We ran DFT (LDA) on caesium tetrachlorocuprate in #62 (remark: in its own antiferromagnetic order) and found that its total magnetic moment is 0.00 μB/formula unit.